{"formula": "AlSb", "sg": "No. 136", "xc": "TASK", "mean electron effective mass [electron masses]": 0.25, "observed": "AlSb (F-43m): electron mass = 0.3 m_e (mean value)"}
{"formula": "Cs6Pb2O5", "sg": "No. 2", "xc": "r²SCAN+rVV10", "formation energy [eV per atom]": -1.41}
{"formula": "cubic CoO(100) grown on cubic NiO(100)", "xc": "r²SCAN+rVV10", "work of separation [J/m²]": 2.36, "shortest distance across [Å]": 2.11, "interface dipole [eV]": -0.243}
{"formula": "CdGaAsS", "sg": "No. 160", "case": "N on the S site (N_S), defect formation energy minimized over growth conditions", "xc": "r²SCAN with HSE06 band edges", "formation energy with Fermi level at valence band top (charge 0) [eV]": 2.44, "formation energy with Fermi level at valence band top (charge -1) [eV]": 2.48}
{"formula": "film of tetragonal TaO2(100) on trigonal AlAsO4(0001)", "xc": "r²SCAN+rVV10 with HSE06 band edges", "remark": "this method failed a lab check: a barrier's change between two metals on one substrate", "electron barrier [eV]": 0.379, "hole barrier [eV]": 5.85}
{"formula": "CaV4S8", "sg": "No. 8", "xc": "r2SCAN meta-GGA", "remark": "the magnetic order is undecided", "net magnetic moment [μB per atom]": 0.46}
{"formula": "C11H12N2O3S", "sg": "No. 2", "xc": "HSE06 hybrid DFT", "calculated least direct gap [eV]": 3.70, "calculated band gap with spin-orbit coupling [eV]": 3.66}
{"formula": "BiScTe3", "sg": "R-3m", "xc": "r²SCAN+rVV10", "net magnetic moment [μB per atom]": 0.00}
{"formula": "C10H8O5", "sg": "P-1", "xc": "r²SCAN+rVV10", "electron mass (at 7° from a) [m_e]": 3.3, "electron mass (at 7° from b) [m_e]": 10}
{"formula": "Ag3Zn", "sg": "P63/mmc", "xc": "r2SCAN meta-GGA", "absorption of a small sphere in water (400 to 700 nm) [μm²/μm³]": 23, "absorption of a small sphere in water (700 to 1350 nm) [μm²/μm³]": 0.98}
{"formula": "fcc NiH", "xc": "r2SCAN meta-GGA", "plasma frequency [eV]": 5.85, "rms Fermi velocity [×10⁵ m/s]": 4.70, "resistivity times mean free path [×10⁻¹⁶ Ω m²]": 6.95}
{"formula": "RbMgPO4", "sg": "No. 33", "xc": "r2SCAN meta-GGA", "gap slope with pressure [meV/GPa]": 131, "calculated gap slope with log volume [eV]": -4.90, "calculated least direct gap slope with log volume [eV]": -4.90, "hydrostatic bulk modulus [GPa]": 37.4}
{"formula": "RuNi4Al5 (110) surface", "sg": "No. 123", "case": "d_slab = 4.1 Å", "xc": "GAM", "calculated band gap [eV]": 0.00}
{"formula": "Y3PON4", "sg": "No. 140", "xc": "HSE06 hybrid DFT", "calculated least direct gap [eV]": 2.88, "calculated band gap with spin-orbit coupling [eV]": 2.69}
{"formula": "Fe2CoPt", "sg": "No. 123", "xc": "r2SCAN meta-GGA", "bulk modulus [GPa]": 206}
{"formula": "C16H15AgN4O3S", "sg": "P-1", "xc": "r²SCAN+rVV10", "energy above hull [meV/atom]": 260, "cohesive energy [eV/atom]": 4.93, "density [g/cm³]": 1.78}
{"formula": "SrLa2S2F4", "sg": "No. 139", "case": "under biaxial strain of +0.5% in the (001) plane", "xc": "HSE06 hybrid DFT", "strain normal to the (001) plane [%]": -0.442}
{"formula": "α-quartz SiO2", "sg": "No. 154", "case": "under biaxial strain of -1% in the (0001) plane", "xc": "HSE06+BSE", "binding energy of the lowest direct exciton [eV]": 1.208, "refractive index at 589 nm with excitons": 1.645, "observed": "unstrained SiO2 (quartz, P3121): refractive index = 1.553 (at 589.3 nm, 293 K); unstrained SiO2 (α-quartz, P3121): exciton binding energy = 0.6 eV (single crystal, approximate, absorption edge minus first exciton peak)"}
{"formula": "Y3Zn2Ga9", "sg": "Immm", "xc": "r2SCAN meta-GGA", "mean Bader charge (Y) [e]": 1.56, "mean Bader charge (Zn) [e]": -0.22, "mean Bader charge (Ga) [e]": -0.47}
{"formula": "orthorhombic SiAs2", "case": "Si-site vacancy (V_Si), Wyck. 4h, x/a = 0.19, y/b = 0.76, z/c = 0.5", "xc": "r²SCAN+rVV10 with HSE06 band edges", "remark": "further charges may be stable", "zero phonon line (hole capture at charge -2) [eV]": 0.96, "relaxation energy (hole capture at charge -2) [eV]": 0.10, "mean phonon energy (hole capture at charge -2) [meV]": 29, "lower bound on the Huang Rhys factor (hole capture at charge -2)": 3.5, "classical barrier to nonradiative capture (hole capture at charge -2) [eV]": 1.87, "emission peak if radiative (hole capture at charge -2) [eV]": 0.86}
{"formula": "PtAu5", "sg": "Cmmm", "xc": "r2SCAN meta-GGA", "unscreened plasma energy of free electrons [eV]": 7.46, "least unscreened plasma energy over polarisations [eV]": 7.22, "plasmonic quality −ε1/ε2 at 633 nm": 0.89, "sunlight absorbed by an opaque piece [%]": 27, "daylight through a 10 nm film [%]": 33, "width of hyperbolic range [eV]": 0.00}
{"formula": "La5Sc4Ga4", "sg": "No. 87", "xc": "r2SCAN meta-GGA", "states at the Fermi level per eV per atom of its element (La 5d)": 0.97, "states at the Fermi level per eV per atom of its element (La 4f)": 0.083, "states at the Fermi level per eV per atom of its element (Sc 3d)": 0.69, "states at the Fermi level per eV per atom of its element (Ga 4s)": 0.021, "states at the Fermi level per eV per atom of its element (Ga 4p)": 0.32}
{"formula": "Ba5Si3", "sg": "P4/ncc", "case": "(001) surface, ending in Si over 4 Ba", "xc": "r2SCAN meta-GGA", "work function [eV]": 3.03}
{"formula": "BaIn", "sg": "No. 63", "case": "holes", "xc": "r²SCAN + SOC", "remark": "The undoped crystal's own electrons and holes change the coefficient by 10 μV/K or more up to 10²¹ per cm³ at 300 K, up to 10²¹ at 600 K and up to 10²¹ at 900 K, and the second set's often at heavier doping and lower temperature too. Those values, of which some even have their sign reversed, hang on the overlap, and on giving electrons and holes the same relaxation time. r2SCAN can close a real gap. HSE06 gives these bands no gap", "Seebeck coefficient at 300 K (doping 1e+18 per cm³) [μV/K]": 6, "Seebeck coefficient at 300 K (doping 1e+19 per cm³) [μV/K]": 6, "Seebeck coefficient at 300 K (doping 1e+20 per cm³) [μV/K]": 7, "Seebeck coefficient at 300 K (doping 1e+21 per cm³) [μV/K]": -3}